Ge₃Si (P3m1, no. 156); GGA-PBEsol; unit cell volume 176.2 Å³; number of formula units Z 2; volume per atom 22.02 Å³
hafnium zirconium vanadium nitride HfZr₃V₂N₆ (P-3m1, no. 164); GGA-PBEsol (remark: doubtful); conventional cell volume 131.2 Å³; number of atoms in the cell 12; volume per atom 10.94 Å³
niobium vanadium cobalt phosphide Nb₂VCoP₂ (Pmc2₁, no. 26); r²SCAN; cell volume V 159.6 Å³; number of atoms in the cell 12
yttrium iron zinc carbide Y₂FeZnC (P4/mmm, no. 123); HSE; volume of the unit cell 88.54 Å³; number of atoms in the cell 5
thallium cadmium lead bromide Tl₂CdPbBr₆ (R3, no. 146); r²SCAN; unit cell volume (hexagonal axes) 1063 Å³; number of formula units Z 3
TiNb₇ intermetallic (I4/mmm, no. 139); GGA-PBEsol; volume of the unit cell (16 atoms) 278.1 Å³
Rh2VSn (I4/mmm); vdW-DF2; unit-cell volume 133.4 Å³; number of atoms in the cell 8; volume per atom 16.68 Å³
calcium scandium selenide Ca₂ScSe₃ (Immm, no. 71); GGA-PBEsol; cell volume (Z = 2) 276.2 Å³; volume per atom 23.02 Å³
MgZnSi2As4 (Pc); GGA-PBEsol; volume of the unit cell 357.6 Å³; number of atoms in the cell 16
niobium phosphide Nb₄P₅ (I4/m, no. 87); GAM; cell volume V 286.3 Å³; number of formula units Z 2
calcium copper hydride CaCuH (R-3m, no. 166); r²SCAN; cell volume (hexagonal axes, 18 atoms) 292.9 Å³
CdMn2S4 (Fd-3m); SevenNet-l3i5 (machine-learned potential) (remark: not the ground state); unit cell volume (56 atoms) 1139 Å³